When Sr4N2HBr (R-3m, #166) is calculated with r2SCAN meta-GGA, the rms displacement at 298 K (Sr, c) is 0.092 Å, the rms displacement at 298 K (Sr, perpendicular to c) is 0.091 Å, the rms displacement at 298 K (N, c) is 0.106 Å, the rms displacement at 298 K (N, perpendicular to c) is 0.094 Å, the rms displacement at 298 K (H, c) is 0.173 Å and the rms displacement at 298 K (H, perpendicular to c) is 0.196 Å.

When Mg2Co3O8 (P-1, #2) is calculated with r2SCAN+U, the rms displacement along one axis at 298 K (Mg) is 0.076 Å, the rms displacement along one axis at 298 K (Co) is 0.056 Å and the rms displacement along one axis at 298 K (O) is 0.071 Å.

When an Ag-on-K substitution in beta-K2CO3 (4e Wyckoff site, (x, y, z) = (0, 0.33, 0.25)) is calculated with r2SCAN with HSE06 band edges, the unpaired electrons (charge +1) is 1, the unpaired electrons (charge 0) is 0.00 and the unpaired electrons (charge -2) is 0.00.

We ran r2SCAN meta-GGA on BaV2O6 (P21/c, #14) and found that its energy above hull is 26 meV/atom, its cohesive energy is 5.98 eV/atom and its density is 4.64 g/cm³.

When CuAgZnSiSTe3 (P1, #1) (+0.8% (001) biaxial strain) is calculated with r2SCAN meta-GGA, the lowest optical phonon at the zone centre (negative if imaginary) is 44.50 cm⁻¹.

We ran r2SCAN meta-GGA on a neutral H interstitial in Sr3PdGa3 (P-1) (28-atom cell, from the pure elements) and found that its formation energy is -0.39 eV.

We ran r2SCAN+rVV10 on Ta2NiSe4S2 (C2/m, #12) and found that its exfoliation energy is 22.3 meV/Å², its exfoliation energy is 76 meV/atom, its layer states at Fermi level is 0.17 per eV per atom, its layer band overlap is 0.55 eV and its layer work function is 5.41 eV.

When hole transport in Ag2ZnSnTeS3 (Cm, #8) is calculated with r2SCAN+SOC (remark: The undoped crystal's own electrons and holes change the coefficient by 10 μV/K or more up to 10¹⁹ per cm³ at 600 K and up to 10²⁰ at 900 K, and the second set's often at heavier doping and lower temperature too. Those values, of which some even have their sign reversed, hang on the gap, and on giving electrons and holes the same relaxation time. r2SCAN usually makes a gap too narrow. HSE06 gives these bands a gap of 0.89 eV), the Seebeck coefficient at 900 K (doping 1e+18 per cm³) is -98 μV/K, the Seebeck coefficient at 900 K (doping 1e+19 per cm³) is 50 μV/K, the Seebeck coefficient at 900 K (doping 1e+20 per cm³) is 318 μV/K and the Seebeck coefficient at 900 K (doping 1e+21 per cm³) is 142 μV/K.